1. Ca$_5$Se$_4$Te (space group I4/m): PET-OMAD-S+D3(BJ) (machine-learned potential) shear modulus (Hill average) 33.52 GPa, Young's modulus (Hill average) 82.67 GPa, elastic constant C11 115.8 GPa, elastic constant C12 26.00 GPa, elastic constant C13 13.58 GPa, elastic constant C33 126.8 GPa
2. SrCaN$_4$ (space group C2), under uniaxial strain of +2% in the [010] direction: PBEsol lowest optical phonon at the zone centre (negative if imaginary) 143.2 cm⁻¹
3. Na5H4F (space group R-3m): PET-MAD-S 1.6 (machine-learned potential) volume 13.2 Å³ per atom
4. trigonal DyH$_3$: r2SCAN volume 9.5 Å³ per atom
5. LuBi$_2$O$_4$Cl (space group P4/mmm): r2SCAN gap slope with pressure -31.2 meV/GPa, theoretical gap slope with log volume 2.23 eV, theoretical least direct gap slope with log volume 2.36 eV, hydrostatic bulk modulus 71.6 GPa
6. Ag4Au5Mn (space group P2/m): PBEsol+DMFT (remark: not the ground state) largest lasting moment of a d shell in the paramagnet 3.872 μB, largest instantaneous moment of a d shell 3.951 μB
7. Zn$_3$Al$_4$Cr$_2$O$_{12}$ (space group C2/m): r2SCAN+U with the gap of HSE06, with independent particles film's extinction coefficient k at 193 nm 0.15, film's refractive index n at 193 nm 2.42
8. Ba2EuUO6 (space group P21/c): r2SCAN electrons per atom (filled shells, U 6d) 1.7, band centre from the Fermi level (filled shells, U 6d) -4.66 eV, electrons per atom (filled shells, O 2p) 4.8, band centre from the Fermi level (filled shells, O 2p) -3.63 eV
9. amorphous Ta60Si40: r2SCAN (remark: a learned potential made the glass; this method failed its lab check) total thermal conductivity (100 K) 1.63 W/(m K), total thermal conductivity (150 K) 2.30 W/(m K), total thermal conductivity (200 K) 2.95 W/(m K), total thermal conductivity (250 K) 3.59 W/(m K), total thermal conductivity (400 K) 5.52 W/(m K), total thermal conductivity (500 K) 6.83 W/(m K)
10. MgCl2·10H2O (space group C2/m): r2SCAN+rVV10 energy above hull 1 meV/atom, cohesive energy 3.62 eV/atom, density 1.66 g/cm³
11. (0001)-oriented LiAu$_2$ surface (space group R-3m): r2SCAN+rVV10 surface energy 0.83 J/m²
12. GeTa$_2$O$_6$ (space group Cc), positive charge carriers (holes): HSE06 with spin–orbit coupling highest power factor over relaxation time (300 K) 8.3 ×10¹⁰ W/(m K² s), highest power factor over relaxation time (600 K) 14 ×10¹⁰ W/(m K² s), highest power factor over relaxation time (900 K) 17 ×10¹⁰ W/(m K² s)
13. La$_2$MgFeO$_6$ (space group C2/m): r2SCAN+U net moment 0.00 μB per atom
14. Ga$_2$Al$_2$NP$_3$ (space group C2): PBEsol mean electron mass 0.21 electron masses
15. TlNiS (space group P2$_1$/c): r2SCAN+rVV10 field gradient Vzz (S) -5.03 ×10²¹ V/m², field gradient's asymmetry (S) 0.71, quadrupole coupling size (S) 8.44 MHz, highest NQR line (S) 4.56 MHz
16. B35 CoSn: r2SCAN mean on site force constant (Co) 131 N/m, mean on site force constant (Sn) 141 N/m
17. Fm-3m CoSi2(111) on Pnma InSbS3(001): r2SCAN+rVV10 (remark: this method failed a lab check: work of separation) work of separation 1.00 J/m²
18. BaSb$_2$B$_2$O$_7$ (space group R32): HSE06 theoretical widest gap near the Fermi level 3.582 eV, theoretical gap between filled and empty levels 3.582 eV
19. ZnGaNOF$_6$ (space group Pnma): r2SCAN+rVV10 volume 12.4 Å³ per atom
20. C$_8$H$_{12}$Cl$_6$CuN$_4$S$_2$ (space group P-1): r2SCAN+rVV10 electrons per atom (filled shells, Cu 3d) 9.3, band centre from the valence band top (filled shells, Cu 3d) -2.09 eV, electrons per atom (filled shells, C 2p) 2.6, band centre from the valence band top (filled shells, C 2p) -5.71 eV, electrons per atom (filled shells, N 2p) 3.8, band centre from the valence band top (filled shells, N 2p) -6.47 eV
21. spinel Mg$_2$GeO$_4$(110)/cubic TiNiSn(110): r2SCAN+rVV10 work of separation 2.68 J/m², shortest distance across 1.85 Å
22. Zn$_2$Si$_2$AsP$_3$ (space group C2): HSE06 theoretical least direct gap 1.89 eV
23. Ba2RhTiO6 (space group Fm-3m): r2SCAN mean field temperature 313 K, Curie Weiss temperature 313 K, magnon bandwidth 223 meV
24. FeNi7 (space group P4/mmm), double counting: fixed, bands: r2scan, kelvin: 600: r2SCAN+DMFT at 600 K with a fixed double counting, paramagnetic paramagnet's gap by DMFT 0.0 eV, paramagnet's largest lasting local moment along one axis by DMFT 2.40 μB, largest instantaneous local moment along one axis by DMFT 2.68 μB